[r2SCAN] TiIn (#62): nearest-neighbour bond length d(Ti–In) = 2.88 angstrom
[DSH] Na2LiAg3C6 (#155): onset of the high-absorption region (α ≥ 10/μm) = 5.253 eV, spectral reflectance at 589 nm = 8.358 %, index of refraction at 589 nm = 1.813, optical constant k at λ = 589 nm = 0.000, index of refraction at 193 nm = 2.036, optical constant k at λ = 193 nm = 0.814
[r2SCAN] Ba5MgAg4 (#123): cell volume per atom = 35.5 Å3/atom
[N12] NaLuO2 (#194), under 2 GPa: lowest zone-center optical phonon frequency (negative if imaginary) = 38.47 cm⁻¹, mean clamped-ion dielectric constant = 3.457, long-wavelength index of refraction (isotropic average) = 1.859, optical birefringence (extraordinary minus ordinary) = -0.228
[r2SCAN] Zr3AlB4 (Pmmm): 11 component of the elastic stiffness tensor in Voigt notation = 431 GPa, 12 component of the elastic stiffness tensor in Voigt notation = 107 GPa, 13 component of the elastic stiffness tensor in Voigt notation = 83.5 GPa, 22 component of the elastic stiffness tensor in Voigt notation = 318 GPa, 23 component of the elastic stiffness tensor in Voigt notation = 130 GPa, 33 component of the elastic stiffness tensor in Voigt notation = 285 GPa
[r2SCAN] MnRu2Zn (#123): absolute value of the nuclear quadrupole coupling constant of ruthenium = 16.2 MHz, highest Ru NQR frequency = 4.85 MHz, zinc electric field gradient (Vzz) = 0.09 ×10²¹ V/m², quadrupole asymmetry parameter for zinc = 0.00, absolute value of the nuclear quadrupole coupling constant of zinc = 0.258 MHz, highest Zn NQR frequency = 0.077 MHz
[DD-RSH-CAM] CaSnF6 (R-3), F vacancy: E(+/0) - E_VBM = 9.23 eV, E_CBM - E(+/0) = 4.00 eV, E(0/-) - E_VBM = 9.96 eV, E_CBM - E(0/-) = 3.27 eV
[r2SCAN] LaAsO (#141): E_form = -2.53 eV/atom
[r2SCAN] Rh4IrPt5 (#2): K0 = 286 GPa
[r2SCAN+rVV10 with HSE06 band edges] tetragonal HfO2(101)/rhombohedral Bi2Se3(0001) junction: hole barrier from HfO2 into Bi2Se3 = -2.40 eV
[r2SCAN + SOC] Ti2FeNiPt2Ga2 (#115): magnetic anisotropy constant K = -0.22 MJ/m³
[r2SCAN+U+rVV10] CrSn2F6 (#2): me* = 0.70 m0
[HSE06] PbBi2Nb2O9 (I4/mmm): high-frequency relative permittivity = 5.97, RI = 2.44, Δn = 0.123, normal-incidence reflectivity from ε∞ = 0.176, electronic polarizability = 28.2 Å³ per formula unit
[HSE06] Sc2LiAgHf2Se8 (#44): alloy formation enthalpy from the Imma parent compounds ScLiHfSe4 and ScAgHfSe4 = 1.285 meV/atom
[r2SCAN+U] CaMo2O4 (#59), temperature: 300 K: single-grain lattice thermal conductivity κl (a axis, 100 nm grain) = 6.7 W/m·K, phonon thermal conductivity in the b direction inside one 100 nm grain = 3.7 W/m·K, lattice contribution to the thermal conductivity along c within one grain of size 100 nm = 9.8 W/m·K
[r2SCAN] TiCu2P (#141), neutral Ti vacancy defect, titanium chemical potential at its upper limit: formation energy before geometry optimization = 2.47 eV, change in net magnetic moment = 0.0 μ_B
[revTPSS] chalcopyrite copper iron disulfide (remark: in its own antiferromagnetic order): net magnetic moment μ = 0.00 μB/atom
[r2SCAN+rVV10] monoclinic As2Te3(100)/cubic Ge(111) interface, fit 2: work of separation (WoS) = 0.645 J/m2, minimum atom–atom distance between film and substrate = 2.48 angstrom, interface dipole potential step ΔV = -0.344 eV
[r2SCAN] YTi2TaO8 (#12): tantalum electric field gradient (Vzz) = 16.0 ×10²¹ V/m², quadrupole asymmetry parameter for tantalum = 0.11, absolute value of the nuclear quadrupole coupling constant of tantalum = 1226 MHz, highest Ta NQR frequency = 262 MHz
[r2SCAN+rVV10 with HSE06 band edges] P63/mmc CrSb(10-11) on P-421m BaS3(100) (remark: this method failed a lab check: a barrier's change between two metals on one substrate): n-type SBH = 0.97 eV, p-type SBH = 1.48 eV
[r2SCAN] BeGeP2 (I-42d) (remark: signs depend on the cell's orientation): ionic contribution to the Pockels coefficient r63 = 0.22 pm/V, ionic contribution to the Pockels coefficient r41 = 0.32 pm/V
[r2SCAN + SOC] alpha-B (R-3m), holes: (S²σ/τ)_max at T = 600 K subject to abs(S) ≥ 100 μV/K = 14 ×10¹⁰ W/(m K² s), (S²σ/τ)_max at T = 900 K subject to abs(S) ≥ 100 μV/K = 28 ×10¹⁰ W/(m K² s)
[r2SCAN+rVV10] K2AgRhBr6 (P-3m1): E_form = -1.07 eV/atom
[r2SCAN+rVV10] KGaSb4 (#62): E_form = -0.31 eV/atom
[rSCAN] BaTlO6I (P312): E_form = -1.30 eV/atom
[r2SCAN+rVV10] MgIn2Se4 (magnesium indium selenide) (#2): cell volume per atom = 27.3 Å3/atom
[r2SCAN] Y4Zr3O12 (#2), (21-3) facet, Y2ZrO6 termination above Zr, from the bulk band edges: surface IP = 5.83 eV
[r2SCAN] CsPrSiO4 (P21/m): cell volume per atom = 18.3 Å3/atom
[PBEsol] Sr8Pt2PdAu (#2): density of states within about 0.4 eV of the Fermi energy = 0.582 states/eV per atom, Hill-averaged shear modulus GH = 7.43 GPa, polycrystalline Young's modulus (Hill) = 19.62 GPa, maximum zone-centre vibrational frequency of the computational cell = 129.1 cm⁻¹, alloy formation enthalpy from the C2/m parent compounds Sr4PtPd and Sr4PtAu = 0.455 meV/atom, Poisson's ratio (Voigt–Reuss–Hill average) = 0.320
[a fit to the RPA's screening (on r2SCAN's bands)] KAlSb4 (#62): screening parameter μ = 1.12 Å⁻¹
[r2SCAN] ZrZnIn (#65): imaginary part of the interband dielectric function at 3 eV = 15, imaginary part of the interband dielectric function at 5 eV = 11
[WC] CaPt4Ag (#216): density of states within about 0.2 eV of the Fermi energy = 0.582 states/eV per atom